Crystal  Space group  Theory  Remark  Result
Ta31Sb4Se5  P4  r2SCAN meta-GGA  -  total spin moment per formula unit 0.00 μB
tetragonal Ga3Co  P42/mnm, tetragonal  MS2  -  magnetic moment per formula unit 0.00 μB
cubic CuFeSr2O6  Fm-3m, cubic  SCAN  other calculations of this phase find no net moment  magnetic moment per formula unit 4.89 μB
farringtonite-type MgCo2P2O8  -  r²SCAN+U  -  total spin moment 0.00 μB per formula unit
tetragonal Cd3AgSc4  P4/mmm, tetragonal  r2SCAN meta-GGA  -  magnetic moment per formula unit 0.00 μB
tetragonal NbTi3C2N2  P4/mmm, tetragonal  r2SCAN meta-GGA  -  magnetic moment 0.00 μB/formula unit
tetragonal BiLaOSeS  P4/nmm, tetragonal  vdW-DF3-opt2  -  net moment 0.00 μB per formula unit
CdCuGeO4  Pmc21  DFT (PBEsol)  another spin order may be lower  magnetic moment 1.00 μB/formula unit
tetragonal MoCe2O6  I-42m, tetragonal  DFT (PBEsol)  another spin order may be lower  net moment per formula unit 2.00 μB
trigonal Co8MoWTi2  P3m1, trigonal  r2SCAN meta-GGA  doubtful; another spin order may be lower  magnetic moment 10.66 μB/formula unit
rhombohedral AlZn2Ag  R-3m, rhombohedral  r2SCAN meta-GGA  -  magnetic moment per formula unit 0.00 μB
tetragonal In4ZnMgGe2P8  P-42m, tetragonal  r2SCAN meta-GGA  -  net magnetic moment 0.00 μB/formula unit
orthorhombic FeY2C4  Ibam, orthorhombic  r2SCAN meta-GGA  the magnetic order is undecided  total spin moment 0.00 μB per formula unit
rhombohedral SmNaS2  R-3m, rhombohedral  r2SCAN meta-GGA  4f moments left out  total spin moment per formula unit 0.00 μB
hexagonal TaPbSe2  P-6m2, hexagonal  r2SCAN meta-GGA  -  magnetic moment per formula unit 0.00 μB
rhombohedral Bi2BaK2  R-3m, rhombohedral  r²SCAN+rVV10  -  total spin moment 0.00 μB per formula unit
monoclinic ZnLi4F6  C2, monoclinic  r2SCAN meta-GGA  -  net moment per formula unit 0.00 μB
rhombohedral FeCl2F6  R-3, rhombohedral  SCAN+rVV10  another spin order may be lower  total magnetic moment 2.00 μB per formula unit
orthorhombic NbSiCl8  Immm, orthorhombic  r²SCAN+rVV10  -  magnetic moment per formula unit 0.00 μB
spinel Cr2ZnO4  -  r²SCAN+U  -  net magnetic moment per formula unit 0.00 μB
orthorhombic SnCr2Ge  Pmc21, orthorhombic  r2SCAN meta-GGA  -  net magnetic moment per formula unit 0.00 μB
orthorhombic Ga2SrBaSe5  Pca21, orthorhombic  r2SCAN meta-GGA  -  net moment 0.00 μB/formula unit
YPd5P  P4/mmm  DFT (PBEsol)  -  magnetic moment per formula unit 0.00 μB
tetragonal Sn2Ni2La  P4/nmm, tetragonal  DFT (PBE)  -  magnetic moment 0.00 μB/formula unit